Computed values

When Rb2NaPaSe4 [P2/m, no. 10] is calculated with r2SCAN+rVV10, the me*[010] is 3.1 m_0.

When C5H4N2O2 [Pnma] is calculated with r2SCAN+rVV10, the me*[010] is 1.9 m_0, the electron effective mass along a is 2.1 m_0 and the conduction-band effective mass along c is 2.4 m_0.

We ran r2SCAN+rVV10 on C11H9AgCl4N2O2 [P21, no. 4] and found that its me*[010] is 33 m_0.

We ran r2SCAN+U on Ni2FeGeO6 [P1, no. 1] and found that its electron effective mass me* at 2° from c is 1.4 m_0 and its electron effective mass along a is 7.7 m_0.

We ran r2SCAN+rVV10 on NaAgNpCl6 [P-31c, no. 163] and found that its mn* parallel to the (001) plane is 31 m_0 and its conduction-band effective mass along c is 20 m_0.

We ran r2SCAN+rVV10 on NaPdPaTe3 [Cmcm, no. 63] and found that its electron effective mass along a is 6.3 m_0.

When C10H12BrNO2 [P21, no. 4] is calculated with r2SCAN+rVV10, the electron effective mass along a is 3.8 m_0 and the me*[010] is 11 m_0.

When Ba3In2As4 [C2/m, no. 12] is calculated with r2SCAN+rVV10, the me*[010] is 0.13 m_0, the electron effective mass me* at 11° from the (001) normal is 1.1 m_0 and the electron effective mass in a direction tilted 11 degrees from the a axis is 2.1 m_0.

We ran r2SCAN on BaHfS3 [P4/mbm, no. 127] and found that its mn* parallel to the (001) plane is 0.41 m_0 and its conduction-band effective mass along c is 0.21 m_0.

We ran r2SCAN on TlFe2Se2 [Cmcm, no. 63] and found that its conduction-band effective mass along c is 1.6 m_0, its me*[010] is 3.0 m_0 and its electron effective mass along a is 3.6 m_0.

We ran r2SCAN+rVV10 on C12H12HoNaO12 [C2221, no. 20] and found that its conduction-band effective mass along c is 1.9 m_0 and its electron effective mass along a is 3.1 m_0.

When C14H9ClN2O2S [P-1, no. 2] is calculated with r2SCAN+rVV10, the conduction-band effective mass along the [111] axis is 7.3 m_0 and the electron effective mass at 5° from the b axis is 12 m_0.

We ran r2SCAN+U on CoMnV4O12 [P1] and found that its conduction-band effective mass at 16° from [111] is 3.2 m_0, its conduction-band effective mass at 15° from [1−1−1] is 8.0 m_0 and its conduction-band effective mass along the [01−1] axis is 9.8 m_0.

We ran r2SCAN+rVV10 on Tl4PuS4 [C2/m] and found that its me*[010] is 4.1 m_0, its electron effective mass at 13° from the normal to the bc plane is 5.3 m_0 and its electron effective mass me* at 13° from c is 24 m_0.

We ran r2SCAN+rVV10 on Rb2TeCl4F2 [C2/m, no. 12] and found that its me*[010] is 0.43 m_0 and its electron effective mass in a direction tilted 2 degrees from the a axis is 2.9 m_0.

We ran r2SCAN+rVV10 on C36H16N4O2 [P-1, no. 2] and found that its electron effective mass at 2° from the b axis is 1.2 m_0, its electron effective mass at 5° from the normal to the bc plane is 5.6 m_0 and its electron effective mass me* at 5° from c is 34 m_0.

We ran r2SCAN+rVV10 on C9H16O5Si2 [C2/c] and found that its conduction-band effective mass at 18° from [10−1] is 0.85 m_0, its me*[010] is 1.1 m_0 and its conduction-band effective mass at 5° from [101] is 2.1 m_0.

When RuIn3 [P42/mnm, no. 136] is calculated with r2SCAN, the mn* parallel to the (001) plane is 1.7 m_0 and the conduction-band effective mass along c is 0.79 m_0.

When CaCu2O4 [I41/a, no. 88] is calculated with r2SCAN, the mn* parallel to the (001) plane is 2.1 m_0 and the conduction-band effective mass along c is 5.2 m_0.

When MgGa2TeSe3 [P1, no. 1] is calculated with r2SCAN+rVV10, the conduction-band effective mass at 11° from [11−1] is 0.20 m_0, the conduction-band effective mass at 12° from [1−10] is 0.21 m_0 and the electron effective mass me* at 20° from the (001) normal is 0.28 m_0.

When Li4PbNiO6 [C2, no. 5] is calculated with r2SCAN+U, the conduction-band effective mass at 10° from [101] is 0.93 m_0, the me*[010] is 1.9 m_0 and the conduction-band effective mass at 9° from [10−1] is 5.7 m_0.

We ran r2SCAN+rVV10 on TbSeBr [Pmmn, no. 59] and found that its electron effective mass along a is 0.53 m_0, its conduction-band effective mass along c is 0.89 m_0 and its me*[010] is 1.5 m_0.

We ran r2SCAN on K2Pt(CN)4I2 [P21/c, no. 14] and found that its me*[010] is 0.43 m_0, its electron effective mass me* at 7° from c is 4.1 m_0 and its electron effective mass at 7° from the normal to the bc plane is 12 m_0.

We ran r2SCAN+U+rVV10 on In2GaTiBr6 [P-1, no. 2] and found that its electron effective mass at 15° from the b axis is 1.4 m_0, its conduction-band effective mass at 20° from [1−11] is 2.9 m_0 and its electron effective mass at 17° from the normal to the bc plane is 9.5 m_0.